We ran r²SCAN on HfPd4Zn3 in Pmma and found that its Fermi-level density of states is 0.28 per eV per atom.